Calculated properties

BaBeGeO4 (space group Cm)
functional: hybrid DFT (HSE06)
unit cell volume: 202.2 Å³
number of atoms in the cell: 14

TiPtCu4 (space group F-43m)
functional: r2SCAN+SOC
cell volume (Z = 4): 303.2 Å³
volume per atom: 12.63 Å³

ZrCdAg<sub>2</sub>S<sub>4</sub> (space group I-42m, #121)
functional: hybrid DFT (HSE06)
volume of the unit cell (Z = 2): 398.6 Å³

In2Se3 (space group Cm)
functional: r2SCAN+D3(BJ)-ATM
volume of the conventional unit cell (Z = 2): 262.9 Å³

BiNi<sub>3</sub>Mg<sub>2</sub> (space group P6<sub>3</sub>/mmc, #194)
functional: DFT (r2SCAN)
unit cell volume (12 atoms): 187.9 Å³

AsGaO2S (space group P4mm)
functional: DFT (PBEsol)
unit cell volume: 70.35 Å³
number of atoms in the cell: 5

AlMnSiO<sub>5</sub> (space group Pnnm, #58)
functional: r2SCAN+U
volume of the unit cell: 368.0 Å³
number of formula units Z: 4

AlAcSr<sub>2</sub>O<sub>5</sub> (space group I4/mcm, #140)
functional: DFT (r2SCAN)
cell volume: 518.8 Å³
number of formula units Z: 4

Pt (space group P6<sub>3</sub>/mmc, #194)
functional: MEAM (force field)
volume of the unit cell (4 atoms): 60.15 Å³

Ca13Pd2 (space group P-1)
functional: DFT (r2SCAN)
unit cell volume (15 atoms): 582.9 Å³

ZnHg<sub>3</sub>S<sub>3</sub>Se (space group Pm, #6)
functional: PET-MAD-S 1.6+D3(BJ) (machine-learned potential)
unit cell volume (8 atoms): 198.3 Å³
volume per atom: 24.79 Å³

Fe<sub>3</sub>Mn (space group Pm-3n, #223)
functional: hybrid DFT (HSE06)
cell volume V (8 atoms): 109.3 Å³
volume per atom: 13.66 Å³

MoNb (space group Cmmm, #65)
functional: DFT (r2SCAN)
unit cell volume (Z = 2): 66.64 Å³
volume per atom: 16.66 Å³

AlGaCu<sub>2</sub>Se<sub>2</sub>S<sub>2</sub> (space group C2, #5)
functional: DFT (r2SCAN)
volume of the unit cell (16 atoms): 320.0 Å³
volume per atom: 20.00 Å³

C<sub>13</sub>H<sub>10</sub>N<sub>4</sub>S (space group C2/c, #15)
functional: r2SCAN+rVV10
volume of the unit cell: 1164 Å³
number of atoms in the cell: 112

ZnSr<sub>4</sub>Ba (space group P4/mmm, #123)
functional: DFT (r2SCAN)
volume of the unit cell (6 atoms): 288.6 Å³
volume per atom: 48.10 Å³

W<sub>3</sub>TeO<sub>12</sub> (space group Pmm2, #25)
functional: DFT (r2SCAN)
unit cell volume: 219.0 Å³
number of formula units Z: 1

ZrNa<sub>2</sub>O<sub>3</sub> (space group C2/m, #12)
functional: r2SCAN+rVV10
conventional cell volume (24 atoms): 294.2 Å³
volume per atom: 12.26 Å³

Ca<sub>5</sub>S<sub>4</sub>Se (space group C2/m, #12)
functional: DFT (r2SCAN)
unit-cell volume: 475.8 Å³
number of formula units Z: 2

Ni2MnGa (space group Fm-3m)
functional: DFT (PBEsol)
unit cell volume (16 atoms): 186.4 Å³

Ir<sub>4</sub>Rh<sub>5</sub>Ti (space group R-3m, #166)
functional: DFT (r2SCAN)
unit cell volume (hexagonal axes, Z = 6): 840.0 Å³

Sr<sub>2</sub>N (space group R-3m, #166)
functional: rVV10
unit-cell volume (hexagonal axes, 9 atoms): 264.8 Å³

Zn<sub>3</sub>CdSeTe<sub>3</sub> (space group Cm, #8)
functional: hybrid DFT (HSE06)
unit cell volume: 463.2 Å³
number of formula units Z: 2

GeSi<sub>2</sub> (space group C2/m, #12)
functional: Tersoff (force field)
conventional cell volume: 250.2 Å³
number of atoms in the cell: 12
volume per atom: 20.85 Å³

CdZnSSe (space group P3m1)
functional: Stillinger-Weber (force field)
unit cell volume: 95.29 Å³
number of formula units Z: 1

GaCa<sub>3</sub>Ge<sub>3</sub> (space group Imm2, #44)
functional: DFT (r2SCAN)
cell volume (Z = 2): 333.6 Å³

CrAgTe<sub>2</sub> (space group R3m, #160)
functional: MACE-MPA-0 (machine-learned potential)
unit-cell volume (hexagonal axes, 12 atoms): 321.1 Å³

MoTiHf (space group Imma, #74)
functional: DFT (PBE)
volume of the unit cell: 219.2 Å³
number of atoms in the cell: 12
volume per atom: 18.27 Å³

MgAg6Al3 (space group P21/m)
functional: DFT (r2SCAN)
cell volume V (Z = 2): 334.0 Å³

Zn<sub>2</sub>Ba<sub>3</sub>O<sub>5</sub> (space group C2, #5)
functional: DFT (r2SCAN)
volume of the unit cell: 1060 Å³
number of atoms in the cell: 60

TaGe (space group I4<sub>1</sub>md, #109)
functional: DFT (r2SCAN)
unit cell volume (8 atoms): 142.4 Å³

CdCl2-type NiI<sub>2</sub> (space group R-3m, #166)
functional: DFT (PBE)
cell volume V (hexagonal axes): 293.3 Å³
number of atoms in the cell: 9
volume per atom: 32.59 Å³